formula	symmetry	case	functional	remark	energy of formation for net charge +1 with the electron chemical potential at the VBM [eV]	energy of formation for net charge 0 with the electron chemical potential at the VBM [eV]	energy of formation for net charge -1 with the electron chemical potential at the VBM [eV]	energy of formation for net charge -2 with the electron chemical potential at the VBM [eV]	energy of formation for net charge -3 with the electron chemical potential at the VBM [eV]
Ho2Si4CN6	P21/c	Zr on Ho's site, site 4e at 0.16 0.09 0.42, in the growth that favours it most	r2SCAN with HSE06 band edges	further charges may be stable	-1.89	1.39	5.40	9.88	15.06